Calculated properties

| crystal | symmetry | functional | E_f [eV atom⁻¹] |
|---|---|---|---|
| InMnNi4 | F-43m | DFT-r2SCAN | -0.1 |
| O6PbSnTi2 | I4mm | vdW-DF2 | -2.7 |
| CuHf4N3 | R-3m | DFT-r2SCAN | -1.4 |
| Ta5Pt3 | Cmmm | DFT-HSE06 | -0.5 |
| Ca2MoNiO6 | R3 | r2SCAN+U | -2.4 |
| Al6Ni5Zn | Cmmm | DFT-r2SCAN | -0.6 |
| AgCaTi5 | P21/m | DFT-r2SCAN | 0.0 |
| AlRhSr | Pnma | DFT-r2SCAN | -0.6 |
| Nb4Sb4Si | I4/m | DFT (LDA) | -0.3 |
| AgAu7CuSn2 | Cm | DFT-HSE06 | 0.0 |
| Lu4O9Sr3 | R3 | mBEEF | -3.5 |
| NiPt3RhW | Cmcm | DFT-r2SCAN | -0.2 |
| LaP3Y2 | Immm | DFT-r2SCAN | -1.8 |
| NiReS4 | Cmmm | PET-OMat-S (machine-learned potential) | -0.1 |
| Au2SrZn9 | I41/amd | DFT-r2SCAN | -0.3 |
| AcNaSeTe | R3m | BEEF-vdW | -1.6 |